Calculated properties

crystal  symmetry  functional  static dielectric constant
Ba$_{2}$SrIrO$_{6}$  No. 225  PBEsol+U  21.8